DFT results

According to r2SCAN, the Ba-Sn compound BaSn (Cmcm, orthorhombic) has a unit cell volume (Z = 4) of 319.6 Å³.
According to SG4, Cr$_4$BC (P4/mbm, tetragonal) has a conventional cell volume of 213.8 Å³, a number of formula units Z of 4 and a volume per atom of 8.908 Å³.
According to PBE, orthorhombic DyNi₅Al (Pnma, No. 62) has a volume of the conventional unit cell (28 atoms) of 374.6 Å³ and a volume per atom of 13.38 Å³.
At the r2SCANh level, calcite-type gallium borate shows a unit cell volume (hexagonal axes, 30 atoms) of 254.7 Å³ and a volume per atom of 8.490 Å³.
According to PBE, NbNiB (Pnma) has a conventional cell volume (Z = 4) of 133.2 Å³ and a volume per atom of 11.10 Å³.
At the r2SCAN level, scandium tungsten carbide (Sc$_2$WC$_3$) (Pbam, orthorhombic) shows a conventional cell volume of 287.3 Å³ and a number of atoms in the cell of 24.
At the PBEsol level, the La-Cu-Al compound LaCuAl$_3$ (I4mm, tetragonal) shows a unit cell volume of 192.0 Å³ and a number of formula units Z of 2.
At the MACE-MPA-0 (machine-learned potential) level, HZO (Pc, monoclinic) shows a unit cell volume of 144.4 Å³ and a number of atoms in the cell of 12.
At the PET-OMat-S (machine-learned potential) level, Sn2Zn3S3Se2 (R3m) shows a volume of the unit cell (hexagonal axes) of 793.0 Å³ and a number of formula units Z of 3.
According to SevenNet-l3i5 (machine-learned potential), Sr3CoC3P3 (P63/m) has a unit-cell volume (Z = 2) of 479.2 Å³.
At the PBE level, TaGeC$_2$ (P6$_3$mc, hexagonal) shows a volume of the unit cell of 109.3 Å³ and a number of formula units Z of 2.
According to r2SCAN+rVV10, lanthanum chloride (La$_2$Cl$_5$) (P2$_1$/m, monoclinic) has a volume of the unit cell (Z = 2) of 387.2 Å³.